Simulation summary

DFT-r2SCAN gives La6TeO12 in R-3 a mean Bader charge on lanthanum atoms of 2.14 e, a mean Bader charge on tellurium atoms of 3.35 e and a mean Bader charge on oxygen atoms of -1.35 e.
DFT-PBEsol gives Pb4MgS5 in R-3m (at 2 GPa) (remark: without LO-TO splitting) a highest Γ-point phonon frequency of 285 cm⁻¹.
DFT-r2SCAN gives the dilute limit of Se doping in Ti2AlC MAX phase in P6_3/mmc (remark: it replaces Al; with a chemical potential of -0.83 eV for the replaced atom) a solution energy relative to the elemental solute of -1.77 eV.
r2SCAN+rVV10 gives a (010)-oriented surface of ZrCl4 (zirconium tetrachloride) in P2/c (top layer 2 Cl, then Zr, from the bulk band edges) a surface electron affinity χ of 4.49 eV.